r²SCAN+rVV10 gives Bi₃Ba₅F (space group I4/mcm) (at a temperature of 300 K) a frequency at 50% cumulative lattice thermal conductivity for 100 nm grains of 30 1/cm and a frequency at 90% cumulative lattice thermal conductivity for 100 nm grains of 84 1/cm.
r2SCAN meta-GGA predicts that Rb₂MoO₆Se (space group Pnma) (at a temperature of 300 K) has a frequency at 90% cumulative lattice thermal conductivity for 100 nm grains of 752 1/cm.
r²SCAN+U predicts that NiZnF₆ (space group R3̄) (at a temperature of 300 K) has a frequency at 50% cumulative lattice thermal conductivity for 100 nm grains of 73 1/cm and a frequency at 90% cumulative lattice thermal conductivity for 100 nm grains of 151 1/cm.
r2SCAN meta-GGA gives Bi4Ti3O12 (space group Cc) (at 300 K) a frequency at 50% cumulative lattice thermal conductivity for 100 nm grains of 105 1/cm and a frequency at 90% cumulative lattice thermal conductivity for 100 nm grains of 464 1/cm.
r2SCAN meta-GGA gives RuTaAs (space group F4̄3m) (at a temperature of 600 K) a frequency at 50% cumulative lattice thermal conductivity for 100 nm grains of 100 1/cm and a frequency at 90% cumulative lattice thermal conductivity for 100 nm grains of 183 1/cm.
r2SCAN meta-GGA predicts that InCsP₂O₇ (space group P2₁/c) (at a temperature of 300 K) has a frequency at 50% cumulative lattice thermal conductivity for 100 nm grains of 60 1/cm.
r2SCAN meta-GGA gives IrRuLaBa₃O₉ (space group P6₃mc) (at a temperature of 300 K) a frequency at 50% cumulative lattice thermal conductivity for 100 nm grains of 58 1/cm and a frequency at 90% cumulative lattice thermal conductivity for 100 nm grains of 286 1/cm.
r²SCAN+rVV10 gives Ag₂Ba₂AsP (space group P6̄m2) (at a temperature of 300 K) a frequency at 50% cumulative lattice thermal conductivity for 100 nm grains of 58 1/cm and a frequency at 90% cumulative lattice thermal conductivity for 100 nm grains of 101 1/cm.
r²SCAN+U predicts that PbFeP2O7 (space group P21/c) (at 600 K) has a frequency at 50% cumulative lattice thermal conductivity for 100 nm grains of 44 1/cm and a frequency at 90% cumulative lattice thermal conductivity for 100 nm grains of 328 1/cm.
r2SCAN meta-GGA gives In₃ScS₆ (space group R3) (at a temperature of 300 K) a frequency at 50% cumulative lattice thermal conductivity for 100 nm grains of 51 1/cm and a frequency at 90% cumulative lattice thermal conductivity for 100 nm grains of 126 1/cm.
r²SCAN+U gives VCsOF₃ (space group Pbam) (at a temperature of 300 K) a frequency at 90% cumulative lattice thermal conductivity for 100 nm grains of 380 1/cm.
r²SCAN+rVV10 predicts that CdAs₂ (space group P4₁2₁2) (at a temperature of 300 K) has a frequency at 50% cumulative lattice thermal conductivity for 100 nm grains of 36 1/cm and a frequency at 90% cumulative lattice thermal conductivity for 100 nm grains of 100 1/cm.
r²SCAN+U gives FeYTeO₆ (space group P3̄1c) (at a temperature of 600 K) a frequency at 50% cumulative lattice thermal conductivity for 100 nm grains of 84 1/cm and a frequency at 90% cumulative lattice thermal conductivity for 100 nm grains of 229 1/cm.
r2SCAN meta-GGA predicts that RbBS3 (space group P21/c) (at 600 K) has a frequency at 50% cumulative lattice thermal conductivity for 100 nm grains of 64 1/cm and a frequency at 90% cumulative lattice thermal conductivity for 100 nm grains of 269 1/cm.
r²SCAN+rVV10 predicts that MgRa₂Cl₆ (space group P2₁/c) (at a temperature of 300 K) has a frequency at 50% cumulative lattice thermal conductivity for 100 nm grains of 29 1/cm and a frequency at 90% cumulative lattice thermal conductivity for 100 nm grains of 175 1/cm.
r2SCAN meta-GGA predicts that ZnAgPO₄ (space group P2₁/c) (at a temperature of 300 K) has a frequency at 50% cumulative lattice thermal conductivity for 100 nm grains of 38 1/cm and a frequency at 90% cumulative lattice thermal conductivity for 100 nm grains of 161 1/cm.